Computed values

HSE06 + spin-orbit coupling predicts that CdZnSn2Sb4 (I-4) has an electron mass in the lightest direction of 0.021 m_e, an electron mass in the heaviest direction of 0.022 m_e, an electron density of states mass of 0.016 m_e, an effective density of conduction states at 300 K of 5.2e+16 per cm³, a hole mass of 0.30 m_e and a hole density of states mass of 0.37 m_e.